First-principles data

Sn3WO6 (space group R3) by r2SCAN meta-GGA => electronic permittivity 6.23, lowest optical vibration 59 cm⁻¹, highest vibration at Γ, with the longitudinal shift 840 cm⁻¹
tetragonal Rb₂NiO₂ (space group I4/mmm, tetragonal) by r2SCAN+U and HSE06 => electronic permittivity 2.80, ionic permittivity 3.57, refractive index 1.67, birefringence 0.173, reflectance below the gap 0.063, electronic polarisability 10.1 Å³ per formula unit
tetragonal CoGa₂Se₄ (space group I4̄, tetragonal) by HSE06 hybrid DFT => electronic permittivity 6.71, refractive index 2.59, birefringence 0.014, reflectance below the gap 0.196, electronic polarisability 26.2 Å³ per formula unit
cubic Y₃ScO₆ (space group Ia3̄, cubic) by r2SCAN meta-GGA => electronic permittivity 3.89, ionic permittivity 10.6, refractive index 1.97, birefringence 0.000, reflectance below the gap 0.107, electronic polarisability 16.6 Å³ per formula unit
monoclinic HfVSi₂O₇ (space group C2, monoclinic) by r2SCAN+U and HSE06 => electronic permittivity 3.21, ionic permittivity 5.37, refractive index 1.79, birefringence 0.051, reflectance below the gap 0.080, electronic polarisability 13.0 Å³ per formula unit
elpasolite Cs2LiYCl6 (space group Fm-3m) by HSE06 hybrid DFT => electronic permittivity 2.82, refractive index 1.68, birefringence 0.000, reflectance below the gap 0.064, electronic polarisability 25.3 Å³ per formula unit [expt.: refractive index = 1.81 (at 305 nm)]
Na5Ho4Si4O16F (space group I-4) by HSE06 hybrid DFT => electronic permittivity 2.87, refractive index 1.70, birefringence 0.012, reflectance below the gap 0.067, electronic polarisability 32.6 Å³ per formula unit
pyrite FeS₂ (space group Pa3̄, cubic) by r2SCAN meta-GGA => electronic permittivity 15.1, ionic permittivity 3.36, refractive index 3.88, birefringence 0.000, reflectance below the gap 0.349, electronic polarisability 7.76 Å³ per formula unit [expt.: electronic permittivity = 21.32 (infrared reflectivity oscillator fit), refractive index = 3.07]
hexagonal WMo₃S₈ (space group P6̄m2, hexagonal) by HSE06 hybrid DFT => electronic permittivity 11.1, refractive index 3.33, birefringence 1.414, reflectance below the gap 0.289, electronic polarisability 39.9 Å³ per formula unit
monoclinic InAl₃N₄ (space group Cm, monoclinic) by HSE06 hybrid DFT => electronic permittivity 4.67, refractive index 2.16, birefringence 0.062, reflectance below the gap 0.135, electronic polarisability 12.2 Å³ per formula unit
Cu3NbSe3S (space group R3m) by HSE06 hybrid DFT => electronic permittivity 6.07, refractive index 2.46, birefringence 0.033, reflectance below the gap 0.179, electronic polarisability 26.6 Å³ per formula unit
monoclinic AlVO₃ (space group P2₁/m, monoclinic) by HSE06 hybrid DFT => electronic permittivity 3.59, refractive index 1.89, birefringence 0.191, reflectance below the gap 0.095, electronic polarisability 5.97 Å³ per formula unit
Na2UO4 (space group Pbam) by r2SCAN meta-GGA => electronic permittivity 3.58, ionic permittivity 6.74, refractive index 1.89, birefringence 0.471, reflectance below the gap 0.095, electronic polarisability 10.7 Å³ per formula unit
orthorhombic Ba₂ZnMoN₄ (space group Pmmn, orthorhombic) by r2SCAN meta-GGA => electronic permittivity 5.98, ionic permittivity 10.2, refractive index 2.44, birefringence 0.226, reflectance below the gap 0.176, electronic polarisability 20.7 Å³ per formula unit
H-type La₂Si₂O₇ (space group P1̄, triclinic) by r2SCAN meta-GGA => electronic permittivity 3.45, ionic permittivity 10.5, refractive index 1.86, birefringence 0.038, reflectance below the gap 0.090, electronic polarisability 15.6 Å³ per formula unit [expt.: La2Si2O7 (phase not stated): refractive index = 1.752 (at 589 nm, least principal value)]
tetragonal VSiO(PO₄)₂ (space group P4/ncc, tetragonal) by r2SCAN+U and HSE06 => electronic permittivity 2.76, ionic permittivity 2.58, refractive index 1.66, birefringence 0.023, reflectance below the gap 0.062, electronic polarisability 13.7 Å³ per formula unit